Simulation summary

According to a learned potential, which relaxed it where DFT didn't, CsTaO3 (P4mm) has a MLIP-optimized volume of 17.64 A^3/atom, a formation energy E_f from a purely MLIP-based relaxation of -2.815 eV/atom and a distance to the convex hull for the structure optimised solely with a machine-learnt potential of 53 meV per atom.
At the a learned potential, which relaxed it where DFT didn't level, KYSn intermetallic (Pnma, no. 62) shows a MLIP-optimized volume of 34.51 A^3/atom, a formation energy E_f from a purely MLIP-based relaxation of -0.423 eV/atom and a distance to the convex hull for the structure optimised solely with a machine-learnt potential of 166 meV per atom.
According to the learned potential PET-MAD, at its own relaxed structure and not DFT's, actinium platinum arsenide (Ac7Pt4As6) (R-3m, no. 166) has a MLIP-optimized volume of 28.03 A^3/atom, a formation energy E_f from a purely MLIP-based relaxation of -1.471 eV/atom and a distance to the convex hull for the structure optimised solely with a machine-learnt potential of 6 meV per atom.
According to a learned potential, which relaxed it where DFT didn't, rubidium zinc titanium oxide (Rb2ZnTiO4) (Cmc21, no. 36) has a MLIP-optimized volume of 17.84 A^3/atom, a formation energy E_f from a purely MLIP-based relaxation of -2.373 eV/atom and a distance to the convex hull for the structure optimised solely with a machine-learnt potential of 43 meV per atom.
At the a learned potential, which relaxed it where DFT didn't level, AsPTe3 (P1) shows a MLIP-optimized volume of 29.72 A^3/atom, a formation energy E_f from a purely MLIP-based relaxation of 0.091 eV/atom and a distance to the convex hull for the structure optimised solely with a machine-learnt potential of 94 meV per atom.
According to a learned potential, which relaxed it where DFT didn't, Sc2OTe2 (I4/mmm, no. 139) has a MLIP-optimized volume of 24.73 A^3/atom, a formation energy E_f from a purely MLIP-based relaxation of -2.058 eV/atom and a distance to the convex hull for the structure optimised solely with a machine-learnt potential of 208 meV per atom.
According to the learned potential PET-MAD, at its own relaxed structure and not DFT's, NaPd2In3 intermetallic (R-3m, no. 166) has a MLIP-optimized volume of 23.37 A^3/atom, a formation energy E_f from a purely MLIP-based relaxation of -0.381 eV/atom and a distance to the convex hull for the structure optimised solely with a machine-learnt potential of 118 meV per atom.